DFT results

PBEsol gives tetragonal AgBaSF (P4/nmm, No. 129) a crystal density of 6.109 g/cm³, a mean nearest-neighbour (NN) spacing of 2.622 angstrom, a lattice parameter a of 4.191 angstrom, a unit-cell parameter c of 9.168 angstrom and an average Ag-site bond length (4 nearest neighbors) of 2.639 angstrom.
r2SCAN+rVV10 gives hexagonal Al3Cu2Ca (P6/mmm, No. 191) a net magnetization of 0.00 μ_B/atom.